Task: estimate the r²SCAN result for tetragonal Rh2Ir3 (space group I4/mmm).
Answer: total magnetic moment 0.00 μB/formula unit

Q: What does r²SCAN give for orthorhombic ThSbS (space group Pnma)?
A: The total magnetic moment is 0.00 μB/formula unit.

Task: estimate the r2SCAN+D4 result for C5H9O3NS (space group P1).
Answer: total magnetic moment 0.00 μB/formula unit

Task: estimate the r²SCAN result for hexagonal Y3Ni2PdIn3 (space group P-62m).
Answer: total magnetic moment 0.00 μB/formula unit

Q: What does HSEsol give for Cs7NaPt4Br8Cl16 (space group Cmm2)?
A: The total magnetic moment is 0.00 μB/formula unit.

Q: What does HSE give for monoclinic KBiO2 (space group C2/c)?
A: The total magnetic moment is 0.00 μB/formula unit.

Task: estimate the PBE+U result for tetragonal MgNi2F8 (space group I422) (remark: another spin order may be lower).
Answer: total magnetic moment 2.00 μB/formula unit

Task: estimate the r2SCAN+rVV10 result for hexagonal Nb3V2Ge3C (space group P6_3/mcm).
Answer: total magnetic moment 0.00 μB/formula unit

Q: What does r²SCAN give for cubic LiSc4AlS8 (space group F-43m)?
A: The total magnetic moment is 0.00 μB/formula unit.

Task: estimate the r²SCAN result for tetragonal CoPt3 (space group P4/mmm).
Answer: total magnetic moment 3.06 μB/formula unit

Q: What does r²SCAN give for tetragonal BaSr2Sn2O7 (space group P4_2/mnm)?
A: The total magnetic moment is 0.00 μB/formula unit.

Task: estimate the HSE result for orthorhombic YMnRuGe2 (space group F222) (remark: another spin order may be lower).
Answer: total magnetic moment 3.20 μB/formula unit

Q: What does GGA-PBE give for monoclinic FeNi2ZnAl2 (space group Pm)?
A: The total magnetic moment is 0.34 μB/formula unit.

Task: estimate the r2SCAN+U result for monoclinic AgMnAs2O7 (space group C2).
Answer: total magnetic moment 0.00 μB/formula unit

Q: What does r²SCAN give for tetragonal Cu6Cd3SnGe2S12 (space group I-42m)?
A: The total magnetic moment is 0.00 μB/formula unit.

Task: estimate the r²SCAN result for orthorhombic Ca5Sn2Te8 (space group Immm).
Answer: total magnetic moment 0.00 μB/formula unit